First-principles data

Task: estimate the HSE06 hybrid DFT result for C8H2Cl2O4Zn [P2_1/c, #14].
Answer: theoretical smallest valence-to-conduction band separation at the same k-point 4.00 eV and theoretical energy gap including spin-orbit interaction 4.00 eV

Task: estimate the r2SCAN+rVV10 result for C5N4 [R3c, #161].
Answer: theoretical smallest valence-to-conduction band separation at the same k-point 6.16 eV